Simulation summary

## Eu6TeO12 (R-3)
r2SCAN results
magnetic polarization J: 1.53 T

## TmPtGa (Pnma)
r2SCAN results
real permittivity ε′ at 633 nm: -1.4
imaginary part of the dielectric constant at a wavelength of 633 nm: 11

## ZrNbAlC (P-6m2)
PBEsol+DMFT results
long-time d-shell moment in the paramagnet (maximum over sites): 0.000 μ_B
maximum equal-time d-shell moment: 1.695 μ_B
quasiparticle mass enhancement: 1.029

## Ba6Sc2Al4O15 (P2/c), nitrogen dopant on an oxygen site, site 2e at 0 0.72 0.25
r2SCAN with HSE06 band edges results
remark: further charges may be stable
(3+/2+) thermodynamic transition level above the valence band edge: 0.92 eV
(3+/2+) thermodynamic transition level below the conduction band edge: 4.45 eV
(2+/0) thermodynamic transition level above the valence band edge: 1.88 eV
(2+/0) thermodynamic transition level below the conduction band edge: 3.50 eV
(0/1−) thermodynamic transition level above the valence band edge: 2.26 eV
(0/1−) thermodynamic transition level below the conduction band edge: 3.11 eV

## Cr2AsSe (P-6m2)
r2SCAN results
density of states at the Fermi level: 0.22 per eV per atom

## rhombohedral LaAlO3 (R-3c), pair made of a hafnium dopant on an aluminum site and an aluminum vacancy
HSE06 results
remark: the host may rearrange around Hf_Al–v_Al(+2); a level of Hf_Al–v_Al may be missing
net magnetic moment of the defect with charge +2: 2 μ_B

## Ta2P2SO (P-1)
PBEsol results
cell volume per atom: 15.0 Å3/atom

## YbAuAl (Pnma)
r2SCAN results
mean Bader effective charge QB of Yb: 1.40 e
mean Bader effective charge QB of Au: -2.65 e
mean Bader effective charge QB of Al: 1.24 e

## C3H4EuN4O3 (P21/c)
r2SCAN+rVV10 results
hull distance: 79 meV/atom
cohesive energy (E_coh): 5.06 eV atom⁻¹
volumetric mass density: 2.87 g/cm^3

## Li8La7Ge10 (Cmmm)
r2SCAN results
unscreened free-electron (Drude) plasma energy: 1.76 eV
minimum Drude plasma frequency over polarization directions: 1.01 eV
energy of the lowest plasmon mode: 13.38 eV
solar absorptivity of the opaque material: 55 %
daylight transmittance of a 10 nm film: 26 %
width of the photon-energy range with hyperbolic dispersion: 0.00 eV

## Pd8Te (I4/mmm)
r2SCAN results
total magnetic moment per atom: 0.00 μB per atom

## RbAg3Te2 (C2/m)
r2SCAN+rVV10 results
total magnetic moment per atom: 0.00 μB per atom

## Ca2P2Se6 (P21/c), at 600 K
r2SCAN results
cutoff frequency for 50% of the phonon heat transport in 100 nm grains: 33 cm-1
cutoff frequency for 90% of the phonon heat transport in 100 nm grains: 106 cm-1

## InGa2F9 (P321)
r2SCAN results
largest longitudinal component of the piezoelectric stress tensor in any direction: 0.31 C m⁻²
longitudinal d_max: 3.8 pC/N
maximum shear piezoelectric coefficient d: 7.7 pC/N
magnitude of dh: 0.0 pC/N
maximum longitudinal piezoelectric voltage coefficient g33*: 72.6 mV m/N
highest thickness coupling coefficient k_t²: 3.8 %

## C14H16N14Zn (C2/m)
r2SCAN+rVV10 results
VB1–VB2 splitting: 0.02 eV

## Cu2AlSe2S (Cc)
r2SCAN results
density of states at the Fermi level: 0.53 per eV per atom

## M-type LuTaO4 (C2/c)
HSE06+BSE results
remark: doubtful
exciton binding energy (lowest direct state): 0.813 eV
EX (lowest bright state): 5.300 eV
refractive index n at 589 nm with electron-hole interaction: 2.187

## MgZr5 (Cmmm)
r2SCAN results
occupation n_4d per Zr atom: 3.2
mean energy of the filled zirconium 4d states measured from the Fermi level: -1.32 eV

## La2Pd3AuSi4 (P-4m2)
r2SCAN results
NN Pd–Si separation: 2.46 Å
NN Au–Si separation: 2.55 Å
NN La–Si separation: 3.27 Å

## NdNi4Si (Cmmm), (010) surface plane, top layer Ni, then 2 Ni and, on the other side, top layer NdSi, then Ni
r2SCAN results
surface energy γ̄ (mean of top and bottom surfaces): 1.85 J/m²
mean direction-averaged surface stress (tensile positive): 1.5 N/m

## Sc2NiRu (P4/mmm)
r2SCAN results
11 component of the elastic stiffness tensor in Voigt notation: 250 GPa
12 component of the elastic stiffness tensor in Voigt notation: 81.8 GPa
13 component of the elastic stiffness tensor in Voigt notation: 73.5 GPa
33 component of the elastic stiffness tensor in Voigt notation: 237 GPa
44 component of the elastic stiffness tensor in Voigt notation: 52.4 GPa
66 component of the elastic stiffness tensor in Voigt notation: 57.3 GPa

## C13H11NO (P-1)
r2SCAN+rVV10 results
modulus of the nitrogen nuclear quadrupole coupling e²Qq/h: 3.59 MHz
maximum nitrogen nuclear quadrupole resonance (NQR) frequency: 2.92 MHz

## Sr3TeS2 (P-3m1)
r2SCAN+rVV10 results
B/G: 1.53
longitudinal wave velocity: 4.61 km/s
shear-wave speed cs: 2.72 km/s
average elastic wave velocity vm: 3.02 km/s
θ_Debye: 288 K
κL,min: 0.58 W/(m K)

## ordered Hf0.5Zr0.5O2 (P21), oxygen vacancy, site 2a at 0.43 0.14 0.37
r2SCAN with HSE06 band edges results
remark: further charges may be stable
E_ZPL (hole capture, initial charge +1): 3.52 eV
Franck-Condon shift dFC for capture of a hole by a center of charge +1: 0.98 eV
mean phonon energy ħω for hole capture at q = +1: 53 meV
S (Huang–Rhys, lower bound) for h⁺ capture at q = +1: 18.6
classical NMP hole-capture barrier (initial charge state +1): 1.64 eV
peak emission energy Eem for hole capture at charge +1 (if radiative): 2.53 eV

## PrCd(100)/SrMoO4(001) junction
r2SCAN+rVV10 results
shortest interfacial contact distance: 2.35 Å
dipole potential step across the interface: -0.49 eV

## Tm6FeSb2 (P-62m)
r2SCAN+rVV10 results
wavelength of the reflectance dip: 440 nm
R_min at the reflectivity dip: 38 %

## La2Pd4Ge3P (P-4m2)
r2SCAN results
mean imaginary dielectric constant ε₂ due to interband transitions at wavelengths of 800 to 2500 nm: 30

## Ag6AuSn (Pmm2)
r2SCAN results
11 component of the elastic stiffness tensor in Voigt notation: 155 GPa
12 component of the elastic stiffness tensor in Voigt notation: 72.1 GPa
13 component of the elastic stiffness tensor in Voigt notation: 74.2 GPa
22 component of the elastic stiffness tensor in Voigt notation: 141 GPa
23 component of the elastic stiffness tensor in Voigt notation: 90.9 GPa
33 component of the elastic stiffness tensor in Voigt notation: 140 GPa

## Rh2O3(II)-type Ga2O3, silicon dopant on a gallium site, in the growth that favours it most
r2SCAN with HSE06 band edges results
defect formation energy E^f for a mid-gap Fermi level: 0.08 eV

## Li2Co12P7 (P-6)
r2SCAN results
Co 3d PDOS at EF (states/eV/Co atom): 0.51
P 3p PDOS at EF (states/eV/P atom): 0.12

## LaTaN3 (Cm)
HSE06 results
computed energy band gap: 1.28 eV

## MnCo3 (R-3m)
SevenNet-l3i5 (machine-learned potential) results
remark: without LO-TO splitting
ω_max(Γ): 264 cm-1